Simulation summary

crystal; space group; functional; remark; result
Na2CrNpO6; P21/c; r2SCAN+U; -; total spin moment 3.0 μB per formula unit
CuNi4O8; R-3m; DFT-r2SCAN; -; total magnetic moment 0.98 μB/formula unit
CrMoSi; Pnma; DFT-r2SCAN; -; total magnetic moment 0.00 μB per formula unit
BaFe₂O₄; P31m; r2SCAN+U; -; total spin moment per formula unit 0.00 μB
FeSnV₆; Pm3̄; DFT-r2SCAN; -; net moment 0.00 μB per formula unit
L11 CoPt; -; WC; -; net magnetic moment 2.17 μB/formula unit
As₂BaCo₂; I4/mmm; DFT-PBEsol; the magnetic order is undecided; net moment 0.63 μB/formula unit
Gd₂O₅U; R3̄m; DFT-r2SCAN; -; total spin moment per formula unit 0.00 μB
Hf6Rh7Al16; Fm-3m; DFT-r2SCAN; -; magnetic moment 0.00 μB/formula unit
Cs2CuGaAs2; Ibam; r2SCAN+rVV10; -; total spin moment 0.00 μB per formula unit
CrFe3; R-3m; DFT-PBE; "not the ground state; doubtful"; total spin moment 3.43 μB/formula unit
F₆Ni₂Pd; P4₂/mnm; DFT-r2SCAN; -; magnetic moment per formula unit 0.00 μB